Calculated properties

| formula | space group | functional | largest atomic magnetic moment [μ_B] | magnetisation μ0M [T] | unsigned degree of spin polarisation at EF [%] | E(lowest non-FM order) − E(FM) [meV per magnetic atom] |
|---|---|---|---|---|---|---|
| TaFeGe | Pnma | r2SCAN | 2.51 | 0.00 | 0.0 | -43 |